First-principles data

r2SCAN+rVV10 gives UWC2 (space group Pnma) a degree of elongation of the equilibrium particle shape of 1, an equilibrium crystal shape (ECS) flatness of 1.17, a largest {hkl} Wulff area fraction of 30 %, a weighted surface energy of the Wulff shape of 2.86 J m⁻², a ΔE$_{f}$ (5 nm particle) of -0.103 eV atom⁻¹ and a sphericity of the equilibrium crystal shape of 0.95.

DFT-r2SCAN predicts that LaRh$_{3}$Si$_{2}$ (space group Imma) has a degree of elongation of the equilibrium particle shape of 1.02, an equilibrium crystal shape (ECS) flatness of 1.011, a largest {hkl} Wulff area fraction of 28 %, a weighted surface energy of the Wulff shape of 1.73 J m⁻², a ΔE$_{f}$ (5 nm particle) of -0.896 eV atom⁻¹ and a sphericity of the equilibrium crystal shape of 0.95.

DFT-r2SCAN gives beta-Zn2V2O7 (space group C2/m) a degree of elongation of the equilibrium particle shape of 1.25, an equilibrium crystal shape (ECS) flatness of 1.07, a largest {hkl} Wulff area fraction of 41 %, a weighted surface energy of the Wulff shape of 0.529 J m⁻², a ΔE$_{f}$ (5 nm particle) of -2.168 eV atom⁻¹ and a sphericity of the equilibrium crystal shape of 0.89.

r2SCAN+rVV10 predicts that Dy$_{4}$GeTe$_{3}$ (space group Cmmm) has a degree of elongation of the equilibrium particle shape of 1.03, an equilibrium crystal shape (ECS) flatness of 1.01, a largest {hkl} Wulff area fraction of 67 %, a weighted surface energy of the Wulff shape of 0.73 J m⁻², a ΔE$_{f}$ (5 nm particle) of -1.351 eV atom⁻¹ and a sphericity of the equilibrium crystal shape of 0.81.

DFT-r2SCAN gives Mg$_{4}$Zr (space group I4/mmm) a degree of elongation of the equilibrium particle shape of 1, an equilibrium crystal shape (ECS) flatness of 1.29, a weighted surface energy of the Wulff shape of 0.98 J m⁻², a ΔE$_{f}$ (5 nm particle) of 0.183 eV atom⁻¹ and a sphericity of the equilibrium crystal shape of 0.92.

DFT-r2SCAN predicts that PbSb2O6-type CaSb2O6 (space group P-31m) has a degree of elongation of the equilibrium particle shape of 1, an equilibrium crystal shape (ECS) flatness of 1.43, a largest {hkl} Wulff area fraction of 84 %, a weighted surface energy of the Wulff shape of 1.06 J m⁻², a ΔE$_{f}$ (5 nm particle) of -1.952 eV atom⁻¹ and a sphericity of the equilibrium crystal shape of 0.89.

DFT-r2SCAN gives NdPt$_{3}$B (space group P4mm) a degree of elongation of the equilibrium particle shape of 1, an equilibrium crystal shape (ECS) flatness of 1.054, a weighted surface energy of the Wulff shape of 1.42 J m⁻², a ΔE$_{f}$ (5 nm particle) of -0.776 eV atom⁻¹ and a sphericity of the equilibrium crystal shape of 0.93.

DFT-r2SCAN gives NaBa$_{4}$Sb$_{3}$O$_{12}$ (space group Im$\bar{3}$m) (remark: with most of the surface rearranged) a degree of elongation of the equilibrium particle shape of 1, an equilibrium crystal shape (ECS) flatness of 1, a largest {hkl} Wulff area fraction of 49 %, a weighted surface energy of the Wulff shape of 1.19 J m⁻², a ΔE$_{f}$ (5 nm particle) of -2.240 eV atom⁻¹ and a sphericity of the equilibrium crystal shape of 0.98.